Simulation summary

PdPt5Ge3 in Amm2 / PET-OMat-S (machine-learned potential) (remark: doubtful: the cell and its end members may not have kept one structure) / alloy formation enthalpy from the P-62m parent compounds Pt2Ge and Pd2Ge: -19.24 meV/atom